First-principles data

LiGaS$_{2}$ (space group #33); r²SCAN+rVV10; cell volume V: 316.5 Å³; number of atoms in the cell: 16
ZrMoTi$_{2}$O$_{8}$ (space group #21); DFT-PBE; conventional cell volume (24 atoms): 306.5 Å³